crystal  symmetry  theory  longest distance from Hg to its first shell of neighbours [Å]
H2HgNCl  Pmma  HSE06+D3  2.086